(Ag0.875Cu0.125)2ZnSiS4 (space group Pc), substitutionally disordered alloy
functional: r²SCAN
mixing energy: 4.9 meV/atom
interaction parameter: 0.181 eV per shared site
density: 4.33 g/cm³
volume above Vegard's law: -0.1 %

Hf1.25Ti3.75Si4 (space group P41212), random alloy
functional: r²SCAN
mixing energy: 17.8 meV/atom
interaction parameter: 0.171 eV per shared site
density: 6.02 g/cm³
volume above Vegard's law: 0.5 %

Si0.5Ge1.5ON2 (space group Cmc21), random alloy
functional: r²SCAN
mixing energy: 6.3 meV/atom
interaction parameter: 0.084 eV per shared site
density: 4.18 g/cm³
volume above Vegard's law: -0.2 %

NiMn0.75Cu0.25F6 (space group R-3), substitutionally disordered alloy
functional: r2SCAN+U
mixing energy: 10.9 meV/atom
interaction parameter: 0.464 eV per shared site
net spin moment: 0.50 μB/atom
density: 4.19 g/cm³
volume above Vegard's law: -0.2 %

Ta2.875Ru0.125N5 (space group Cmcm), random alloy
functional: r²SCAN
mixing energy: 18.5 meV/atom
interaction parameter: 1.233 eV per shared site
net spin moment: 0.05 μB/atom
density: 9.82 g/cm³
volume above Vegard's law: 0.1 %

YMgAlIn (In fraction 0.762) (space group P-62m), substitutionally disordered alloy
functional: r²SCAN
mixing energy: 1.8 meV/atom
interaction parameter: 0.031 eV per shared site
density: 4.58 g/cm³
volume above Vegard's law: 0.1 %

B0.967Pd0.033N (space group P6_3/mmc), substitutionally disordered alloy
functional: r2SCAN+rVV10
remark: The cell didn't keep the structure that is given, since its atoms moved up to 1.3 Å from their sites, the atoms of one kind of site moved 0.32 Å together and it was strained by 11%, so its values are those of a distorted form
mixing energy: 53.6 meV/atom
interaction parameter: 3.325 eV per shared site
net spin moment: 0.02 μB/atom
density: 2.55 g/cm³
volume above Vegard's law: 3.2 %

Mg0.5Pd0.5F2 (space group P4_2/mnm), substitutionally disordered alloy
functional: r²SCAN
mixing energy: 28.9 meV/atom
interaction parameter: 0.346 eV per shared site
net spin moment: 0.00 μB/atom
density: 4.59 g/cm³
volume above Vegard's law: 0.8 %

CuSc0.5Ga0.5O2 (space group R-3m), substitutionally disordered alloy
functional: r²SCAN
mixing energy: 27.9 meV/atom
interaction parameter: 0.447 eV per shared site
density: 5.38 g/cm³
volume above Vegard's law: 0.1 %

In0.933Bi0.067N (space group P6_3mc), substitutionally disordered alloy
functional: r²SCAN
mixing energy: 20.2 meV/atom
interaction parameter: 0.651 eV per shared site
density: 7.06 g/cm³
volume above Vegard's law: -0.1 %

Fe0.733Nb0.267B (space group Cmcm), random alloy
functional: r²SCAN
mixing energy: 115.5 meV/atom
interaction parameter: 1.181 eV per shared site
net spin moment: 0.81 μB/atom
density: 6.89 g/cm³
volume above Vegard's law: 3.8 %

Nb0.75Ti0.25NiP (space group Pnma), substitutionally disordered alloy
functional: r²SCAN
mixing energy: 0.2 meV/atom
interaction parameter: 0.003 eV per shared site
net spin moment: 0.00 μB/atom
density: 7.45 g/cm³
volume above Vegard's law: 0.1 %

LaCo0.5Ru0.5Si (space group P4/nmm), substitutionally disordered alloy
functional: r2SCAN+rVV10
mixing energy: 8.3 meV/atom
interaction parameter: 0.100 eV per shared site
net spin moment: 0.00 μB/atom
density: 6.72 g/cm³
volume above Vegard's law: -0.7 %

Ni0.75Mn0.25TiO3 (space group R-3), substitutionally disordered alloy
functional: r2SCAN+U
mixing energy: 4.3 meV/atom
interaction parameter: 0.116 eV per shared site
density: 4.95 g/cm³
volume above Vegard's law: 0.0 %

TiZrC (Ti fraction 0.5) (space group Fm-3m), substitutionally disordered alloy
functional: r²SCAN
mixing energy: 77.7 meV/atom
interaction parameter: 0.622 eV per shared site
density: 5.81 g/cm³
volume above Vegard's law: 1.1 %

Al0.733Mn0.267As (space group F-43m), substitutionally disordered alloy
functional: r²SCAN
mixing energy: 32.0 meV/atom
interaction parameter: 0.327 eV per shared site
net spin moment: 0.53 μB/atom
density: 3.94 g/cm³
volume above Vegard's law: 0.1 %

Mo0.875Cr0.125Te2 (space group P6_3/mmc), substitutionally disordered alloy
functional: r2SCAN+rVV10
mixing energy: 15.7 meV/atom
interaction parameter: 0.430 eV per shared site
density: 7.43 g/cm³
volume above Vegard's law: 0.0 %

NbTaC (Nb fraction 0.5) (space group Fm-3m), substitutionally disordered alloy
functional: r²SCAN
mixing energy: -4.1 meV/atom
interaction parameter: -0.033 eV per shared site
density: 11.06 g/cm³
volume above Vegard's law: 0.0 %

B0.967Cr0.033As (space group F-43m), substitutionally disordered alloy
functional: r²SCAN
mixing energy: 42.5 meV/atom
interaction parameter: 2.640 eV per shared site
net spin moment: 0.05 μB/atom
density: 5.18 g/cm³
volume above Vegard's law: 0.1 %

Ti0.5Zr0.5S3 (space group P21/m), random alloy
functional: r2SCAN+rVV10
mixing energy: 8.8 meV/atom
interaction parameter: 0.140 eV per shared site
density: 3.47 g/cm³
volume above Vegard's law: 0.5 %

Hf0.762Cr0.238Se2 (space group P-3m1), substitutionally disordered alloy
functional: r2SCAN+rVV10
mixing energy: 22.3 meV/atom
interaction parameter: 0.369 eV per shared site
net spin moment: 0.21 μB/atom
density: 7.07 g/cm³
volume above Vegard's law: 0.1 %

Sc0.5Hf0.5N (space group Fm-3m), substitutionally disordered alloy
functional: r²SCAN
mixing energy: -76.7 meV/atom
interaction parameter: -0.614 eV per shared site
density: 9.12 g/cm³
volume above Vegard's law: -0.3 %

Y0.762Hf0.238NiAl (space group P-62m), substitutionally disordered alloy
functional: r²SCAN
mixing energy: 14.6 meV/atom
interaction parameter: 0.241 eV per shared site
density: 6.24 g/cm³
volume above Vegard's law: -0.2 %